Computed values

TiBe2CN (space group P-3m1) by DFT (r2SCAN) -> conventional cell volume (10 atoms) 78.90 Å³